{"formula": "Ca₃AsP", "sg": "P2₁/c, No. 14", "xc": "HSE06+SOC", "undoped conductivity over relaxation time (900 K) [×10¹⁸ per Ω m s]": 0.00058}
{"formula": "pyrochlore La2Hf2O7", "sg": "Fd-3m", "case": "Hf on La's site", "xc": "HSE06", "transition level above valence band (+1/0) [eV]": 5.00, "transition level below conduction band (+1/0) [eV]": 0.98, "transition level above valence band (0/-2) [eV]": 5.12, "transition level below conduction band (0/-2) [eV]": 0.86, "transition level above valence band (-2/-3) [eV]": 5.62, "transition level below conduction band (-2/-3) [eV]": 0.36}
{"formula": "AlTlCu₂SeS₃", "sg": "P1, No. 1", "xc": "HSEsol", "energy of mixing from Cu2TlAlSe4 and Cu2TlAlS4 in the I-4 structure [meV/atom]": 3.295}
{"formula": "Zn₂Mg₂SSe₃", "sg": "P3m1, No. 156", "case": "-1% uniaxial strain along [11-20]", "xc": "r²SCAN", "volume [Å³ per atom]": 24}
{"formula": "Cr₄CdCuO₈", "sg": "I4̄m2, No. 119", "xc": "r2SCAN+U", "electrons per atom (filled shells, Cu 3d)": 9.3, "band centre from the valence band top (filled shells, Cu 3d) [eV]": -3.68, "electrons per atom (filled shells, Cd 4d)": 9.9, "band centre from the valence band top (filled shells, Cd 4d) [eV]": -7.14, "electrons per atom (filled shells, Cr 3d)": 4.1, "band centre from the valence band top (filled shells, Cr 3d) [eV]": -2.24}
{"formula": "TiRhSi2", "sg": "Pnma", "xc": "r²SCAN", "colour CIELAB (L*)": 79, "colour CIELAB (a*)": -2, "colour CIELAB (b*)": 4, "colour CIELAB (C*)": 4}
{"formula": "KTeO₂Br", "sg": "P2₁/m, No. 11", "xc": "r²SCAN", "mean electron mass [electron masses]": 1.10}
{"formula": "CsKAu2Cl8", "sg": "P-1", "case": "2 + 2 superlattice", "xc": "r²SCAN", "volume [Å³ per atom]": 30}
{"formula": "(211)-oriented SnZnLi₂Se₄ surface", "sg": "I4̄, No. 82", "xc": "r2SCAN+rVV10", "surface energy [J/m²]": 0.6}
{"formula": "Ta₄AlS₈", "sg": "F4̄3m, No. 216", "xc": "r²SCAN", "volume [Å³ per atom]": 19}
{"formula": "MnSc2S4", "sg": "C2/m", "xc": "r²SCAN", "nearest neighbours (Sc–S) [Å]": 2.52, "nearest neighbours (Mn–S) [Å]": 2.53}
{"formula": "In₄YCaO₈", "sg": "R3m, No. 160", "xc": "r²SCAN", "reflectance (450 nm) [%]": 7, "reflectance (550 nm) [%]": 3, "reflectance (633 nm) [%]": 7, "reflectance (650 nm) [%]": 9}